First-principles data

According to r²SCAN, LiMnAs (P4/nmm, tetragonal) has an average partial charge on lithium by Bader partitioning of 0.87 e, an average partial charge on manganese by Bader partitioning of 0.84 e and an average partial charge on arsenic by Bader partitioning of -1.71 e.